Calculated properties

- tetragonal Au₃GaSn₂ (I4/mmm, no. 139), 119Sn Mössbauer spectrum: DFT-r2SCAN tin isomer shift referenced to SnO₂ or CaSnO₃ 2.38 mm/s, electric quadrupole splitting at the tin nucleus 0.05 mm/s, electric field gradient Vzz at Sn -0.60 ×10²¹ V/m², ηQ(Sn) 0.00
- tetragonal CoPd₄In₅ (P4/mmm, no. 123): DFT (LDA) net spin moment 0.1 μB/atom
- tetragonal V₅RhGe₂ (P4̄m2, no. 115): DFT-r2SCAN ΔEf -0.5 eV per atom
- cubic LiCo₂Si (Fm3̄m, no. 225): DFT-PBEsol VRH Poisson's ratio 0.228, longitudinal acoustic velocity (polycrystalline average) 7.484 km s⁻¹, transverse sound velocity vt of the polycrystalline aggregate 4.444 km s⁻¹, elastic Debye temperature θD 683.5 K
- monoclinic Mg₂In₆Bi (C2/m, no. 12): DFT-r2SCAN bulk resistivity times mean free path along the axis where the product is largest 15.2 ×10⁻¹⁶ Ω m²
- wurtzite aluminum antimonide, self-trapped electron: r2SCAN+rVV10 (remark: no self-trapped carrier was found) polaron binding energy 0.00 eV
- tetragonal NaTbO₂ (I4₁/amd, no. 141), (001) in-plane biaxial strain of +0.5%: DFT-PBEsol lattice parameter a 4.626 Å, cell parameter along the c axis 10.21 Å, mass per unit volume 6.503 g cm⁻³, average nearest-neighbour interatomic distance 2.289 Å, shortest bond length from Na to its first coordination sphere 2.330 Å, longest Na bond length in the first coordination shell 2.330 Å; vs measured: unstrained NaTbO2 (α-LiFeO2 type, I41/amd): a = 4.631, c = 10.374 Å
- WMoS4 (Amm2), S vacancy, site 4d at 0 0.12 0.33, in the growth that favours it most: r2SCAN+rVV10 with HSE06 band edges formation energy at the VBM for charge state 0 1.76 eV, formation energy at the VBM for charge state -1 2.68 eV, formation energy at the VBM for charge state -2 4.38 eV, formation energy at the VBM for charge state -3 6.67 eV
- monoclinic Sr₃Ag₂Ge₄ (C2/m, no. 12): DFT-r2SCAN bulk modulus B0 52 GPa
- orthorhombic Sr₂ErGaS₅ (Cmc2₁, no. 36): DFT-HSE06 (remark: 4f levels left out) computed smallest valence-to-conduction band separation at the same k-point 2.88 eV
- hexagonal Ca₅Ir₃O₁₂ (P6̄2m, no. 189), point defect Sn(Ir), on 1 of 6 sublattice sites: DFT (LDA) average DOS within approximately ±0.4 eV of the Fermi level 0.543 states/eV per atom
- Na2Mn(CO3)(SO4) (P21/m): r2SCAN+U net spin moment 0.0 μB/atom